DFT results

[r2SCAN] Ca-Au-Ga compound Ca2Au3Ga4 in Cmce: unscreened plasma energy of free electrons = 4.27 eV, least unscreened plasma energy over polarisations = 3.68 eV, lowest plasmon = 12.58 eV, plasmonic quality −ε1/ε2 at 633 nm = 0.89, sunlight absorbed by an opaque piece = 27 %, daylight through a 10 nm film = 26 %
[r2SCAN] Mg-Au-In compound Mg2Au3In in P4/mmm: unscreened plasma energy of free electrons = 7.48 eV, least unscreened plasma energy over polarisations = 6.95 eV, plasmonic quality −ε1/ε2 at 633 nm = 1.9, sunlight absorbed by an opaque piece = 16 %, daylight through a 10 nm film = 21 %, width of hyperbolic range = 0.00 eV
[r2SCAN] Mg-Zn-In compound Mg6ZnIn5 in P2/m: unscreened plasma energy of free electrons = 8.51 eV, least unscreened plasma energy over polarisations = 7.76 eV, plasmonic quality −ε1/ε2 at 633 nm = 0.71, sunlight absorbed by an opaque piece = 16 %, daylight through a 10 nm film = 12 %, mean interband ε2 from 800 to 2500 nm = 21
[r2SCAN] RuSn4 in I4/mmm: unscreened plasma energy of free electrons = 4.81 eV, least unscreened plasma energy over polarisations = 3.88 eV, lowest plasmon = 14.84 eV, sunlight absorbed by an opaque piece = 44 %, daylight through a 10 nm film = 23 %, width of hyperbolic range = 0.00 eV